1. Na3TcO5 in No. 152: DFT (r2SCAN) mean Bader effective charge QB of Na 0.89 e, mean Bader effective charge QB of Tc 2.64 e, mean Bader effective charge QB of O -1.06 e
2. Ca2Pd4Sn3Ge in P-4m2: DFT (r2SCAN) mean Bader effective charge QB of Ca 1.45 e, mean Bader effective charge QB of Pd -0.86 e, mean Bader effective charge QB of Sn 0.21 e, mean Bader effective charge QB of Ge -0.10 e
3. Mn4Co2GeSi in No. 115: DFT (r2SCAN) mean Bader effective charge QB of Mn 0.39 e, mean Bader effective charge QB of Co -0.37 e, mean Bader effective charge QB of Ge -0.47 e, mean Bader effective charge QB of Si -0.35 e
4. Nb6PtAg in Pm-3: DFT (r2SCAN) mean Bader effective charge QB of Nb 0.55 e, mean Bader effective charge QB of Pt -2.06 e, mean Bader effective charge QB of Ag -1.27 e
5. Sr2Ge2S5 in No. 14: DFT (r2SCAN) mean Bader effective charge QB of Sr 1.58 e, mean Bader effective charge QB of Ge 1.08 e, mean Bader effective charge QB of S -1.06 e
6. Cs3Mn2Cl2F5 in No. 139: r²SCAN+U mean Bader effective charge QB of Cs 0.88 e, mean Bader effective charge QB of Mn 1.61 e, mean Bader effective charge QB of Cl -0.79 e, mean Bader effective charge QB of F -0.86 e
7. Ac2HgO2 in I4/mmm: r²SCAN+rVV10 mean Bader effective charge QB of Hg -1.16 e, mean Bader effective charge QB of Ac 2.04 e, mean Bader effective charge QB of O -1.46 e
8. melilite-type Eu2P3N7: DFT (r2SCAN) mean Bader effective charge QB of Eu 1.96 e, mean Bader effective charge QB of P 3.57 e, mean Bader effective charge QB of N -2.09 e
9. eta-carbide W6Ni6C: DFT (r2SCAN) mean Bader effective charge QB of W 0.66 e, mean Bader effective charge QB of Ni -0.37 e, mean Bader effective charge QB of C -1.74 e
10. BaAgSb in No. 194: r²SCAN+rVV10 mean Bader effective charge QB of Ba 1.33 e, mean Bader effective charge QB of Ag -0.33 e, mean Bader effective charge QB of Sb -1.00 e
11. L12 TiRh3: DFT (r2SCAN) mean Bader effective charge QB of Ti 1.56 e, mean Bader effective charge QB of Rh -0.52 e
12. Mn5SiC in No. 63: DFT (r2SCAN) mean Bader effective charge QB of Mn 0.42 e, mean Bader effective charge QB of Si -0.66 e, mean Bader effective charge QB of C -1.45 e
13. PaSeSBr in No. 156: r²SCAN+rVV10 mean Bader effective charge QB of Pa 2.27 e, mean Bader effective charge QB of Se -0.84 e, mean Bader effective charge QB of S -0.93 e, mean Bader effective charge QB of Br -0.50 e
14. C8H18N12 in No. 2: r²SCAN+rVV10 mean Bader effective charge QB of C 0.61 e, mean Bader effective charge QB of H 0.21 e, mean Bader effective charge QB of N -0.72 e
15. MgAg2Ga6 in No. 14: DFT (r2SCAN) mean Bader effective charge QB of Mg 1.50 e, mean Bader effective charge QB of Ag -0.52 e, mean Bader effective charge QB of Ga -0.08 e
16. K4LiPu3O8 in C2/m: r²SCAN+U mean Bader effective charge QB of K 0.81 e, mean Bader effective charge QB of Li 0.92 e, mean Bader effective charge QB of Pu 2.24 e, mean Bader effective charge QB of O -1.36 e
17. LaMgMnSnO6 in No. 7: r²SCAN+U mean Bader effective charge QB of La 2.14 e, mean Bader effective charge QB of Mg 1.77 e, mean Bader effective charge QB of Mn 1.82 e, mean Bader effective charge QB of Sn 2.52 e, mean Bader effective charge QB of O -1.38 e
18. In7Sn2 in No. 162: DFT (r2SCAN) mean Bader effective charge QB of In 0.03 e, mean Bader effective charge QB of Sn -0.11 e
19. Ba3Tc2O7 in No. 139: DFT (r2SCAN) mean Bader effective charge QB of Ba 1.56 e, mean Bader effective charge QB of Tc 2.06 e, mean Bader effective charge QB of O -1.26 e
20. Zn5Te4Se in No. 156: r²SCAN+rVV10 mean Bader effective charge QB of Zn 0.64 e, mean Bader effective charge QB of Te -0.60 e, mean Bader effective charge QB of Se -0.84 e
21. BaAu3Ga in No. 107: DFT (r2SCAN) mean Bader effective charge QB of Ba 1.39 e, mean Bader effective charge QB of Au -0.63 e, mean Bader effective charge QB of Ga 0.51 e
22. Mg2PtGa2 in C2/m: DFT (r2SCAN) mean Bader effective charge QB of Mg 1.58 e, mean Bader effective charge QB of Pt -2.14 e, mean Bader effective charge QB of Ga -0.51 e
23. Zr2Ti4C3Sb3 in C2/c: DFT (r2SCAN) mean Bader effective charge QB of Zr 1.66 e, mean Bader effective charge QB of Ti 1.50 e, mean Bader effective charge QB of C -2.14 e, mean Bader effective charge QB of Sb -0.97 e
24. LaGaSi in No. 109: DFT (r2SCAN) mean Bader effective charge QB of La 1.41 e, mean Bader effective charge QB of Ga -0.52 e, mean Bader effective charge QB of Si -0.89 e